Simulation summary

| Formula | Symmetry | System | Method | Remark | Result |
|---|---|---|---|---|---|
| AsIn3Se6 | #2 | N_Se, 2i, frac. coords. 0.29 0.34 0.86, growth conditions minimizing the defect's E_form | r2SCAN+rVV10 with HSE06 band edges | further charges may be stable | defect formation energy of the +1 charge state for EF at the valence band edge 3.47 eV; defect formation energy of the 0 charge state for EF at the valence band edge 3.25 eV; defect formation energy of the -1 charge state for EF at the valence band edge 3.53 eV |
| AsCsSe2 | #61 | Ni_As, under the most favorable growth conditions for the defect | r2SCAN+rVV10 with HSE06 band edges | - | defect formation energy of the +2 charge state for EF at the valence band edge 2.11 eV; defect formation energy of the +1 charge state for EF at the valence band edge 1.68 eV; defect formation energy of the 0 charge state for EF at the valence band edge 1.58 eV; defect formation energy of the -1 charge state for EF at the valence band edge 2.11 eV; defect formation energy of the -2 charge state for EF at the valence band edge 3.99 eV; defect formation energy of the -3 charge state for EF at the valence band edge 6.54 eV |
| ordered In0.5Ga0.5As | #122 | Si_Ga, under the most favorable growth conditions for the defect | r2SCAN+rVV10 with HSE06 band edges | further charges may be stable | defect formation energy of the +1 charge state for EF at the valence band edge -0.37 eV; defect formation energy of the 0 charge state for EF at the valence band edge 0.48 eV |
| MgN2Zr | #166 | Mg_Zr, under the most favorable growth conditions for the defect | r2SCAN with HSE06 band edges | further charges may be stable | defect formation energy of the 0 charge state for EF at the valence band edge 3.44 eV; defect formation energy of the -1 charge state for EF at the valence band edge 3.45 eV; defect formation energy of the -2 charge state for EF at the valence band edge 3.47 eV |
| CaGe4O9 | #5 | V_Ge, 4c site at fractional coordinates (0.22, 0.29, 0.32), growth optimized for forming this defect | r2SCAN with HSE06 band edges | further charges may be stable | defect formation energy of the -3 charge state for EF at the valence band edge 14.98 eV; defect formation energy of the -4 charge state for EF at the valence band edge 18.18 eV |
| Al4Ba6O15Sc2 | #13 | Er_Sc, under the most favorable growth conditions for the defect | r2SCAN with HSE06 band edges | - | defect formation energy of the 0 charge state for EF at the valence band edge 0.13 eV |
| IrSb2 | #14 | V_Sb, lattice site 4e (0.35, 0.13, 0.62), growth environment where the defect forms most readily | r2SCAN with HSE06 band edges | further charges may be stable | defect formation energy of the +1 charge state for EF at the valence band edge 3.00 eV; defect formation energy of the 0 charge state for EF at the valence band edge 2.81 eV; defect formation energy of the -1 charge state for EF at the valence band edge 3.21 eV; defect formation energy of the -2 charge state for EF at the valence band edge 3.81 eV; defect formation energy of the -3 charge state for EF at the valence band edge 4.70 eV |
| GeOSr3 | #62 | B_Ge, under the most favorable growth conditions for the defect | r2SCAN+rVV10 with HSE06 band edges | - | defect formation energy of the +1 charge state for EF at the valence band edge 2.46 eV; defect formation energy of the 0 charge state for EF at the valence band edge 2.44 eV; defect formation energy of the -1 charge state for EF at the valence band edge 2.77 eV |